Calculations on free holes in Bi2MgPtO6 (bismuth magnesium platinum oxide) [P21/c] with HSE06 with spin–orbit coupling yield a highest power factor over relaxation time (300 K) of 9.1 ×10¹⁰ W/(m K² s), a highest power factor over relaxation time (600 K) of 19 ×10¹⁰ W/(m K² s) and a highest power factor over relaxation time (900 K) of 25 ×10¹⁰ W/(m K² s).
With r²SCAN with spin–orbit coupling, we obtain for free holes in rock salt TbP (remark: The undoped crystal's own electrons and holes change the coefficient by 10 μV/K or more up to 10²⁰ per cm³ at 300 K, up to 10²¹ at 600 K and up to 10²¹ at 900 K, and the second set's often at heavier doping and lower temperature too. Those values, of which some even have their sign reversed, hang on the overlap, and on giving electrons and holes the same relaxation time. r2SCAN can close a real gap. In the DFT code and without spin-orbit coupling, HSE06 gives these bands no gap) a highest power factor over relaxation time (300 K) of 1.0 ×10¹⁰ W/(m K² s), a highest power factor over relaxation time (600 K) of 4.3 ×10¹⁰ W/(m K² s) and a highest power factor over relaxation time (900 K) of 9.6 ×10¹⁰ W/(m K² s).